Simulation summary

Compound, Space group, Case, Theory, Remark, Result, measured
10H-ZnS, "P6_3mc, #186", "S self-interstitial, optimal growth conditions for forming the defect", r²SCAN with HSE06 band edges, -, formation energy in the +1 charge state with the Fermi level at the valence band maximum 1.44 eV; formation energy in the 0 charge state with the Fermi level at the valence band maximum 2.13 eV; formation energy in the -1 charge state with the Fermi level at the valence band maximum 5.76 eV; formation energy in the -2 charge state with the Fermi level at the valence band maximum 8.62 eV, -
CdGeN2, I-4m2, -, DFT-PBEsol, -, electronic density of states near the Fermi level (within about 0.2 eV) 0.102 states/eV per atom, -
RbTlSe, "P2_1/m, #11", -, r²SCAN + spin-orbit coupling, -, valence-band spin splitting 0.00 meV; linear-in-k valence-band spin-splitting parameter 0.00 eV Å; SOC-induced conduction-band spin splitting 0.00 meV; conduction-band spin-splitting coefficient α 0.00 eV Å, -
Pd6InSb, P-6m2, "neutral Sb-on-Pd antisite (site 2 of 2), 24-atom cell, from the pure elements", DFT-HSE06, doubtful: it includes the strain energy of another functional's geometry, defect formation energy 0.42 eV, -
Sb3SeS3, P-1, -, HSE06 + spin-orbit coupling, -, thermoelectric power of the undoped crystal at 300 K with density-of-states scattering -2 μV K⁻¹; thermoelectric power of the undoped crystal at 600 K with density-of-states scattering -10 μV K⁻¹; thermoelectric power of the undoped crystal at 900 K with density-of-states scattering -16 μV K⁻¹, -
RbKTl2O2, "Cm, #8", -, DFT-r2SCAN, -, mean atomic volume 24.7 A^3/atom, -
Pt5TlAs, "P4/mmm, #123", -, DFT-r2SCAN, -, resistivity–mean free path product along the worst axis 43.5 ×10⁻¹⁶ Ω m², -
BaMg2Zn2, Cmmm, -, DFT-r2SCAN, doubtful, electronic density of states near the Fermi level (within about 0.2 eV) 0.554 states/eV per atom, -
Ca2GeN, Cmcm, -, DFT-r2SCAN, -, Re ε_r at 633 nm wavelength 4.3; imaginary part of the dielectric constant at a wavelength of 633 nm 6.5, -
Y3ZrAs4, "Cmmm, #65", -, DFT-r2SCAN, "metallic, and in good metals electrons carry most of the heat", bulk-to-shear modulus ratio 1.46; longitudinal elastic wave velocity (v_l) 5.50 km/s; transverse sound velocity 3.29 km/s; average speed of sound 3.64 km/s; Debye temp. 379 K; minimum lattice thermal conductivity 0.82 W/mK, -
RbNH2SO3, "Pbca, #61", -, r²SCAN shifted to the HSE06 gap, -, "direct absorption edge (α = 1 μm⁻¹) 8.23 eV; calculated absorption onset energy minus bandgap 1.04 eV; direct absorption edge (α = 10 μm⁻¹) 9.13 eV; direct contribution to the absorption coefficient at 589 nm 0.00 per μm; ideal solar cell efficiency η (thickness L = 0.5 μm, direct absorption) 0.0 %", -
LaHfNbO6, P-31c, at 300 K, DFT-r2SCAN, -, lattice thermal conductivity κ_L in the a direction 3.7 W/mK; κ_L along b 3.7 W/mK; c-axis lattice thermal conductivity 3.0 W/mK, -
bonaccordite (Ni2FeO2(BO3)), -, -, r²SCAN+U, -, formation enthalpy -1.80 eV atom⁻¹, -
BaIr2P2, I4/mmm, -, MS2, -, formation enthalpy -0.79 eV atom⁻¹, -
Fe3Cd on amorphous ZrO2, -, -, r²SCAN with HSE06 band edges, a learned potential made the glass; doubtful, Schottky barrier height for holes 3.99 eV, -
IrCu, P4/nmm, -, DFT-r2SCAN, -, G-modulus 112 GPa; tensile modulus 290 GPa; Poisson's ratio ν 0.30; calculated density 16.4 g/cc; bulk modulus (K) 233 GPa; universal anisotropy index A^U 0.87, -
Mn3Ni2Be20Al5, "R3m, #160", -, DFT-r2SCAN, -, calculated density 3.48 g/cc; energy relative to competing phases 45 meV per atom; cohesive energy (E_coh) 3.97 eV atom⁻¹; total DOS at the Fermi energy 0.25 per eV per atom, -
Rb2CuPdF6, "I4/mmm, #139", -, r²SCAN+U, -, F 2p orbital occupancy per atom 5.7; F 2p-band center vs. VBM (occupied states) -3.67 eV, -
Mo3Cr/amorphous ZrO2 gate stack, -, -, r²SCAN with HSE06 band edges, a learned potential made the glass; doubtful, Schottky barrier height for holes 3.846 eV, -
ZrInSeS, "R3m, #160", -, optB88-vdW, -, lowest optical phonon frequency at Γ (imaginary shown as negative) 17.83 1/cm, -
Li5TcO6, "C2/m, #12", 300 K, DFT-r2SCAN, -, median free path of the heat carriers 14 nm; v_median of heat-carrying phonons 4.0 km/s; κ-weighted median phonon relaxation time 3.5 ps, -
rock-salt NbC, Fm-3m, (100) surface, DFT-r2SCAN, -, specific surface energy 1.54 J m-2, NbC (Fm-3m): mean surface energy 2.35 J/m²
Y4Pd12Zn, "Im-3m, #229", -, DFT-r2SCAN, -, interband imaginary permittivity ε″ at 0.5 eV 27; interband imaginary permittivity ε″ at 0.75 eV 5.9; interband imaginary permittivity ε″ at 1 eV 4.0; interband imaginary permittivity ε″ at 1.25 eV 17; interband imaginary permittivity ε″ at 1.5 eV 32; interband imaginary permittivity ε″ at 2 eV 27, -
Ba3PbRhO6, "R-3c, #167", -, DFT-r2SCAN, -, magnetization M 0.00 μ_B/atom, -
Ta2W4Mo, R-3m, -, DFT-r2SCAN, -, Re ε_r at 633 nm wavelength -1.0; imaginary part of the dielectric constant at a wavelength of 633 nm 26, -
MgAlGaO4, "Imma, #74", -, DFT-HSE06, -, "calculated direct gap E_g,dir 5.309 eV", -
HfZrNbN3, P63mc, -, PET-OMat-S (machine-learned potential), -, lowest optical phonon frequency at Γ (imaginary shown as negative) 60.74 1/cm, -
Cs4SrSn3Se9, "R3, #146", -, r²SCAN and r²SCAN+rVV10, -, maximum Pockels coefficient r_max 7.38 pm/V; max. electro-optic FOM (n³r) 80.3 pm/V; maximum electro-optic figure of merit n³r/ε (ε along the field) 8.93 pm/V, -
SrZr(PO4)2, P-1, Al on Zr's site, r²SCAN with HSE06 band edges, further charges may be stable, (0/-) CTL above the VBM 1.87 eV; (0/-) CTL below the CBM 4.23 eV, -
Hf3VS4Se4, Pm, -, DFT-r2SCAN, -, electronic density of states near the Fermi level (within about 0.4 eV) 0.290 states/eV per atom; near-E_F spin polarization 69.04 %; highest spin moment of any atom 1.436 μ_B, -
Ca6Ga2Sb, Immm, -, DFT-r2SCAN, -, calculated band gap 0.00 eV, -
ZnBe8(SeO5)(SeO4)8, "P1, #1", -, "derived from HSE06, and from the study of self-trapping (r²SCAN, with the carrier's self-interaction removed), with any spin-orbit correction", -, "calculated energy gap, corrected for any spin-orbit coupling, minus the depth of the self-trapped hole (STH) state measured from the VBM 1.84 eV", -